Q: What does OFR2 give for UNaK2Cl6 (Fm-3m, no. 225)?
A: The maximum local spin moment is 2.855 μ_B.

Task: estimate the r2SCAN result for Al4Ga5Zn (I4, no. 79).
Answer: ρλ along the worst axis 10.7 ×10⁻¹⁶ Ω m²

Task: estimate the r2SCAN result for the (11-1) surface of VO2 (P21/c).
Answer: E_surf 0.66 J/m2

Task: estimate the PET-OMat-S (machine-learned potential) result for AuPt2Mg3 (P4/mmm, no. 123).
Answer: elastic constant C44 65.88 GPa, VRH Poisson's ratio 0.323, aggregate compressional wave velocity VP 3.869 km/s, transverse acoustic velocity vT in polycrystalline form 1.978 km/s and θD from the mean sound velocity 259.0 K

Task: estimate the r2SCAN result for a pair made of carbon at the oxygen position and fluorine in an interstitial position (C_O–F_i) in alpha-quartz SiO2 (P3221, no. 154) (remark: C_O–F_i(-3) can rearrange into a lower defect; C_O–F_i(-3) may not be converged; C_O–F_i can rearrange into a lower defect).
Answer: trap level Et − Ev (-/3-) 5.37 eV

Q: What does r2SCAN give for AgAl3As2Se2 (P-4m2)?
A: The Pugh's ratio B/G is 2.43, the vl is 4.86 km/s, the speed of sound (transverse waves) is 2.51 km/s, the Debye-averaged speed of sound is 2.81 km/s, the Debye characteristic temperature is 291 K and the minimum lattice thermal conductivity κ_min is 0.66 W/(m K).

Task: estimate the HSE06 result for a pair made of boron at the silicon position and a carbon self-interstitial (B_Si–C_i) in 4H-SiC (P63mc, no. 186).
Answer: trap level Et − Ev (+/0) 1.80 eV, donor ionization energy (+/0) 1.34 eV, acceptor ionization energy (0/-) 2.69 eV and trap depth Ec − Et (0/-) 0.45 eV

Q: What does r2SCAN give for Rh2TiSi (I4/mmm, no. 139)?
A: The unit-cell edge length a is 3.933 Å and the cell parameter along the c axis is 7.029 Å.

Task: estimate the r2SCAN result for TaSiC2 (P63mc, no. 186).
Answer: ab-plane electron-phonon resistivity at 300 K 51.75 uOhm cm, phonon-limited resistivity along the c axis at 300 K 23.93 uOhm cm, λ 0.619 and mean free path of electrons at 300 K 4.240 nm

Q: What does r2SCAN give for AuRu2Y3 (P4/mmm, no. 123)?
A: The CIELAB lightness L* is 75, the a* is -1, the CIELAB b* is 5 and the chroma C* is 5.

Q: What does rVV10 give for stannite SnCdCu2Se4?
A: The formation energy is -0.34 eV/atom.

Q: What does r²SCAN+SOC give for PtLa2SrO6 (P21/c, no. 14)?
A: The r2SCAN gap with SOC is 2.45 eV.